At the DFT (r2SCAN) level, Ca8Mg2Zn (C2/m, monoclinic) shows an absorption cross section per particle volume (C_abs/V) for a small sphere immersed in water, 400 to 700 nm of 57 μm²/μm³ and an absorption cross section per particle volume (C_abs/V) for a small sphere immersed in water, 700 to 1350 nm of 5.6 μm²/μm³. At the r2SCAN+rVV10 level, Ta2PtSe6 (C2/m, monoclinic) shows an absorption cross section per particle volume (C_abs/V) for a small sphere immersed in water, 400 to 700 nm of 7.8 μm²/μm³ and an absorption cross section per particle volume (C_abs/V) for a small sphere immersed in water, 700 to 1350 nm of 4.9 μm²/μm³. At the DFT (r2SCAN) level, RhPt2Zn6 (C2/m, monoclinic) shows an absorption cross section per particle volume (C_abs/V) for a small sphere immersed in water, 400 to 700 nm of 19 μm²/μm³ and an absorption cross section per particle volume (C_abs/V) for a small sphere immersed in water, 700 to 1350 nm of 4.5 μm²/μm³. According to DFT (r2SCAN), Nb8Mo (I4/mmm) has an absorption cross section per particle volume (C_abs/V) for a small sphere immersed in water, 400 to 700 nm of 12 μm²/μm³ and an absorption cross section per particle volume (C_abs/V) for a small sphere immersed in water, 700 to 1350 nm of 4.5 μm²/μm³.